formula  symmetry  case  theory  result
Fe2Ba2LiN3  C2/c, no. 15  -  DFT (r2SCAN)  electron mass 20° off the ab-plane normal 1.3 m_e; electron effective mass m_e* along the b direction 3.7 m_e; electron effective mass m_e* at 20° from a 4.7 m_e
tetragonal strontium peroxide (001) covered by rhombohedral aluminum fluoride (01-12)  -  -  r²SCAN+rVV10  ideal work of separation 0.357 J m⁻²; minimum distance across the interface d_min 2.52 angstrom; interface dipole potential step ΔV -0.0770 eV
MnPt2Zn2  Cmmm  -  DFT (r2SCAN)  DOS at E_F 0.30 per eV per atom
IrLiF6  R-3, no. 148  -  DFT (r2SCAN)  elastic stiffness C11 37.3 GPa; elastic stiffness C12 2.2 GPa; elastic stiffness C13 16.8 GPa; elastic stiffness C33 60.3 GPa; elastic stiffness C44 20.8 GPa; elastic stiffness C14 -6.4 GPa
RhBaRbH6  F-43m, no. 216  -  DFT (r2SCAN)  n(H 1s) per atom summed over filled states 1.3; centre of gravity of the occupied H 1s states with respect to the top of the valence band -1.71 eV
Mn4P3  C2/m, no. 12  -  DFT (PBEsol)  softest optical mode frequency at q = 0 (negative if unstable) 98.14 cm^-1
Pd2Mo (0001)  R-3m, no. 166  6.7 Å film  DFT (r2SCAN)  average distance from each atom to its closest neighbor 2.713 angstrom; film thickness (nucleus to nucleus) 4.378 angstrom; shortest interatomic distance 2.713 angstrom
Sn2In3PtBa3  P-62m, no. 189  -  DFT (r2SCAN)  zz component of the Ba electric-field-gradient tensor in its principal axis system 5.01 ×10²¹ V/m²; EFG asymmetry parameter η at the Ba site 0.36; Ba NQCC (absolute value) 28.6 MHz; highest nuclear quadrupole resonance frequency of barium 14.6 MHz; zz component of the In electric-field-gradient tensor in its principal axis system -4.07 ×10²¹ V/m²; EFG asymmetry parameter η at the In site 0.28